compound; space group; theory; lowest zone-center optical phonon frequency (negative if imaginary) [cm⁻¹]
Mo3Ag; P4/mmm, #123; PET-OMAD-S (machine-learned potential); 64.84